Ag8In8SbTe7S7At (space group P1)
functional: HSEsol
conventional cell volume (32 atoms): 924.2 Å³
volume per atom: 28.88 Å³

TiCrB2 (space group Amm2)
functional: DFT (r2SCAN)
conventional cell volume (Z = 2): 73.84 Å³

Ge4Te3Se (space group R3m)
functional: r²SCAN+rVV10
conventional cell volume (hexagonal axes): 633.6 Å³
number of atoms in the cell: 24
volume per atom: 26.40 Å³

Rb2TlLu3O6 (space group C2/m)
functional: DFT (r2SCAN)
conventional cell volume: 389.5 Å³
number of formula units Z: 2
volume per atom: 16.23 Å³

Hf2TaSi6 (space group C222)
functional: rSCAN
conventional cell volume: 278.8 Å³
number of formula units Z: 2

SrSn2N2 (space group R3m)
functional: DFT (r2SCAN)
conventional cell volume (hexagonal axes, Z = 3): 296.2 Å³

Mg3Rh2Pd (space group P4/mmm)
functional: DFT (r2SCAN)
conventional cell volume (Z = 1): 90.12 Å³

InAlSb2 (space group P3m1)
functional: DFT (PBEsol)
conventional cell volume: 127.4 Å³
number of atoms in the cell: 4

Rb2LiRhBr6 (space group P-3m1)
functional: DFT (PBEsol)
conventional cell volume: 292.9 Å³
number of formula units Z: 1

Cd2Zn4S2TeSe3 (space group Cm)
functional: DFT (PBEsol)
conventional cell volume: 577.4 Å³
number of atoms in the cell: 24
volume per atom: 24.06 Å³

Hf2Sn (space group P63/mmc)
functional: DFT (r2SCAN)
conventional cell volume: 127.9 Å³
number of atoms in the cell: 6

perovskite potassium nickel trifluoride
functional: PBE+U
conventional cell volume: 66.51 Å³
number of atoms in the cell: 5

K5Eu3Cl12 (space group P-62m)
functional: r²SCAN+rVV10
conventional cell volume (20 atoms): 594.2 Å³
volume per atom: 29.71 Å³

BaAu5 (space group P6/mmm)
functional: DFT (PBEsol)
conventional cell volume: 128.3 Å³
number of atoms in the cell: 6

ZrRuNiZn (space group Pmmm)
functional: optPBE-vdW
conventional cell volume: 59.89 Å³
number of formula units Z: 1

LaFe2SiP (space group I4mm)
functional: DFT (PBEsol)
conventional cell volume (10 atoms): 152.8 Å³